Crystal; Symmetry; Case; Functional; Remark; Result
Cu₂HgSiTe₃S; Pc, monoclinic; -; DFT-r2SCAN; -; enthalpy of formation -0.22 eV per atom
amorphous Y2O3; -; interstitial Al, mean over sites, Fermi level at the valence band's top, against fcc Al; DFT-r2SCAN; "the same calculation in HSE06 failed its lab check; a learned potential made the glass"; "ΔH_f of the defect, charge state +3 -8.33 eV; ΔH_f of the defect, charge state +2 -4.70 eV; ΔH_f of the defect, charge state +1 -1.77 eV"
InAlN₂; Pna2₁, orthorhombic; -; r2SCAN+rVV10; -; magnetic moment per atom 0.00 μB per atom
Hg2CdZnS4; I-42m; -; DFT-r2SCAN; -; "phonon free energy at 50 K 30 meV atom⁻¹; phonon free energy at 100 K 23 meV atom⁻¹; phonon free energy at 200 K -1 meV atom⁻¹; phonon free energy at 298 K -36 meV atom⁻¹; phonon free energy at 600 K -186 meV atom⁻¹; phonon free energy at 1000 K -444 meV atom⁻¹"
C₁₃H₁₄CdCl₂N₂; P2/c, monoclinic; -; r2SCAN+rVV10; -; "stiffness matrix element C11 45.0 GPa; stiffness matrix element C12 26.3 GPa; stiffness matrix element C13 8.4 GPa; stiffness matrix element C22 34.7 GPa; stiffness matrix element C23 11.2 GPa; stiffness matrix element C33 19.8 GPa"
KTlZrS3; P21/m; -; r2SCAN+rVV10; -; "S 3p orbital occupancy per atom 4.8; barycentre of the filled part of the S 3p band referenced to the valence band edge E_v -2.35 eV"
Hf₁₅Ti₇RuWO₄₈; Cmm2, orthorhombic; -; DFT-r2SCAN; -; calculated E_g 0.79 eV
Ca₂MgSb₂; Cmc2₁, orthorhombic; -; HSE06 + SOC; -; "intrinsic a-axis conductivity normalised by the relaxation time τ at 600 K 0.0012 ×10¹⁸ per Ω m s; intrinsic a-axis conductivity normalised by the relaxation time τ at 900 K 0.036 ×10¹⁸ per Ω m s; intrinsic σ/τ along b at 600 K 0.00044 ×10¹⁸ per Ω m s; intrinsic σ/τ along b at 900 K 0.013 ×10¹⁸ per Ω m s; intrinsic electrical conductivity in the c direction divided by the relaxation time at 600 K 0.00076 ×10¹⁸ per Ω m s; intrinsic electrical conductivity in the c direction divided by the relaxation time at 900 K 0.020 ×10¹⁸ per Ω m s"
CsZnInCl₄; P2₁/m, monoclinic; -; DFT-HSE06; -; "calculated smallest direct gap 3.72 eV; calculated SOC-corrected band gap 3.66 eV"
Ti₃NbCN₃; Amm2, orthorhombic; -; PET-OMat-S (machine-learned potential); -; compression modulus 264 GPa
K₂Zr(IO₃)₆; R3̄, rhombohedral; conduction electrons; r2SCAN + SOC; -; "(S²σ/τ)_max at T = 300 K 9.7 ×10¹⁰ W/(m K² s); (S²σ/τ)_max at T = 600 K 12 ×10¹⁰ W/(m K² s); (S²σ/τ)_max at T = 900 K 13 ×10¹⁰ W/(m K² s)"
Cs₂RhCl₂F₄; I4/mmm, tetragonal; -; DFT-r2SCAN; -; "electric field gradient V_zz at Cl 21.8 ×10²¹ V/m²; EFG asymmetry parameter η at the Cl site 0.00; Cl quadrupolar coupling constant C_Q (absolute value) 43.0 MHz; highest ν_NQR(Cl) 21.5 MHz; electric field gradient V_zz at F 15.8 ×10²¹ V/m²; EFG asymmetry parameter η at the F site 0.53"
NaV₂O₄; Pmmn, orthorhombic; -; r2SCAN+U; -; "stiffness matrix element C44 17.7 GPa; stiffness matrix element C55 112 GPa; stiffness matrix element C66 8.6 GPa"
W₄Mo; Fmmm, orthorhombic; -; DFT-HSE06; -; cell volume per atom 15.7 A^3/atom
TlUF₅; P2₁/c, monoclinic; -; r2SCAN+U; -; hole effective mass along the c axis 8.8 mₑ
Li₄RhPd₆P₆; Im3̄m, cubic; -; DFT-r2SCAN; -; cell volume per atom 14.2 A^3/atom